Simulation summary

r²SCAN predicts that Sn2InPd2RhLa3 (Amm2, No. 38) has a C44 of 28.5 GPa, a C55 of 41.7 GPa and a C66 of 41.3 GPa.
r2SCAN+rVV10 and r2SCAN gives Nb2CaF12 (C2, No. 5) a C11 of 29.6 GPa, a C12 of 9.6 GPa, a C13 of 12.0 GPa, a C22 of 29.9 GPa, a C23 of 9.4 GPa and a C33 of 43.2 GPa.
r²SCAN gives TaNbAs4 (Cm) a C44 of 126 GPa, a C55 of 97.0 GPa, a C66 of 87.5 GPa, a C15 of 0.2 GPa, a C25 of 15.7 GPa and a C35 of -4.8 GPa.
r2SCAN+U predicts that CoCaF5 (C2/c, No. 15) has a C46 of -10.8 GPa.